{"compound": "Zr3CuGa5", "space_group": "P-62m", "method": "r2SCAN", "ρ [g/cc]": 7.421, "average nearest-neighbor distance [Å]": 2.603, "lattice parameter a [Å]": 6.758, "lattice parameter c [Å]": 3.880, "⟨d_NN⟩ (Cu site, 9-fold coordination) [Å]": 2.599}
{"compound": "Ag2MgGeO4", "space_group": "Pc", "method": "r2SCAN+rVV10", "ρ [g/cc]": 5.76, "decomposition energy (negative if stable) [meV/atom]": 54, "energy of cohesion [eV/atom]": 4.46}
{"compound": "LiN2", "space_group": "R-3m", "method": "vdW-DF3-opt2", "ρ [g/cc]": 2.08, "decomposition energy (negative if stable) [meV/atom]": -51, "DOS at E_F [per eV per atom]": 0.36}
{"compound": "C15 TaV2", "space_group": "Fd-3m", "method": "r2SCAN", "ρ [g/cc]": 10.50, "decomposition energy (negative if stable) [meV/atom]": 15, "energy of cohesion [eV/atom]": 5.89, "DOS at E_F [per eV per atom]": 1.72}
{"compound": "W2CuGaAl4", "space_group": "P42/mcm", "method": "r2SCAN", "ρ [g/cc]": 8.82, "decomposition energy (negative if stable) [meV/atom]": 30, "energy of cohesion [eV/atom]": 4.78, "DOS at E_F [per eV per atom]": 0.14}
{"compound": "K2S5", "space_group": "P212121", "method": "r2SCAN+rVV10", "ρ [g/cc]": 2.23, "decomposition energy (negative if stable) [meV/atom]": -11, "energy of cohesion [eV/atom]": 3.18, "measured": "density = 2.13 g/cm³"}
{"compound": "Fe6Be6Al", "space_group": "R-3m", "method": "r2SCAN", "ρ [g/cc]": 5.32, "decomposition energy (negative if stable) [meV/atom]": 89, "energy of cohesion [eV/atom]": 4.31, "DOS at E_F [per eV per atom]": 0.40}
{"compound": "amorphous germanium-silicon-antimony-selenium (36 at.% Ge, 15 at.% Si, 18 at.% Sb and 31 at.% Se)", "method": "r2SCAN+rVV10", "remark": "a learned potential made the glass", "mass density [g/cc]": 4.691, "tensile modulus [GPa]": 39.212, "mean coordination number (MCN)": 3.220, "average bond distance [Å]": 2.505, "energy of formation [eV/atom]": -0.033}
{"compound": "Sc6ZnCd4Si", "space_group": "Amm2", "method": "r2SCAN", "ρ [g/cc]": 5.478, "average nearest-neighbor distance [Å]": 2.930, "lattice parameter a [Å]": 6.857, "b-axis length [Å]": 4.873, "lattice parameter c [Å]": 14.75, "avg. distance from Zn to its 8 NNs [Å]": 2.995}
{"compound": "Zr3N", "space_group": "P-31m", "method": "r2SCAN", "ρ [g/cc]": 6.46, "decomposition energy (negative if stable) [meV/atom]": 33, "energy of cohesion [eV/atom]": 6.47, "DOS at E_F [per eV per atom]": 0.47}
{"compound": "amorphous Si92Ge8 oxide", "method": "r2SCAN+rVV10", "remark": "a learned potential made the glass; the cells have voids", "mass density [g/cc]": 2.35}
{"compound": "Sc10Te19", "space_group": "P42/n", "method": "r2SCAN+rVV10", "ρ [g/cc]": 6.28, "decomposition energy (negative if stable) [meV/atom]": 152, "energy of cohesion [eV/atom]": 4.18, "DOS at E_F [per eV per atom]": 0.25}
{"compound": "Zr3O", "space_group": "P321", "method": "r2SCAN", "ρ [g/cc]": 6.67, "decomposition energy (negative if stable) [meV/atom]": 64, "energy of cohesion [eV/atom]": 6.43, "DOS at E_F [per eV per atom]": 0.41}
{"compound": "MgMnTa2Se6", "space_group": "R3", "method": "r2SCAN+rVV10", "ρ [g/cc]": 6.89, "decomposition energy (negative if stable) [meV/atom]": 154, "energy of cohesion [eV/atom]": 4.71}
{"compound": "Na4AgCl5", "space_group": "Immm", "method": "r2SCAN+rVV10", "ρ [g/cc]": 2.93, "decomposition energy (negative if stable) [meV/atom]": 5, "energy of cohesion [eV/atom]": 3.27}
{"compound": "CuBe2InS4", "space_group": "I-42m", "method": "r2SCAN", "ρ [g/cc]": 3.83, "decomposition energy (negative if stable) [meV/atom]": 53, "energy of cohesion [eV/atom]": 4.09}